Computed values

Compound & Space group & Method & Result \\
\hline
TaNiSi & F-43m & PET-OMat-S (machine-learned potential) & conventional cell volume (Z = 4) 181.1 Å³ \\
InMnVF6 & P312 & PBEsol & conventional cell volume 148.2 Å³; number of formula units Z 1 \\
RuAl$_5$ & Pmmm & r2SCAN+SOC & conventional cell volume (6 atoms) 89.30 Å³ \\
Al$_4$Si$_3$ & P-4m2 & r²SCAN & conventional cell volume 365.4 Å³; number of formula units Z 3 \\
Pb5Bi2Te8 & P-3m1 & HSE06 & conventional cell volume 526.8 Å³; number of formula units Z 1 \\
SnGe$_3$Cl$_8$ & P1 & r2SCAN+rVV10 & conventional cell volume (12 atoms) 385.9 Å³ \\
BaIrAl$_2$ & R3m & r²SCAN & conventional cell volume (hexagonal axes, 12 atoms) 300.2 Å³ \\
KLiTa$_4$Te$_3$ & Cmcm & r²SCAN & conventional cell volume (36 atoms) 884.2 Å³; volume per atom 24.56 Å³ \\
In$_3$Bi$_3$Te$_2$Se$_4$ & P1 & r²SCAN & conventional cell volume (12 atoms) 389.0 Å³; volume per atom 32.41 Å³ \\
SnSi$_5$ & P3m1 & LDA & conventional cell volume 130.5 Å³; number of atoms in the cell 6 \\
ScInAlN$_3$ & P3m1 & PBEsol & conventional cell volume (6 atoms) 64.13 Å³; volume per atom 10.69 Å³ \\
SnGeP2 & I-42d & r²SCAN & conventional cell volume (16 atoms) 363.5 Å³ \\
Rb$_2$TaCl$_6$ & Fm-3m & MACE-MPA-0 (machine-learned potential) & conventional cell volume (36 atoms) 1094 Å³ \\
W$_2$Ti & Cmcm & MACE-MPA-0 (machine-learned potential) & conventional cell volume (12 atoms) 193.5 Å³; volume per atom 16.13 Å³ \\
TiCu$_2$Co$_2$ & I4/mmm & r²SCAN & conventional cell volume 122.5 Å³; number of formula units Z 2 \\
InGa$_2$AlS$_6$ & R3 & PBEsol & conventional cell volume (hexagonal axes) 570.7 Å³; number of atoms in the cell 30; volume per atom 19.02 Å³ \\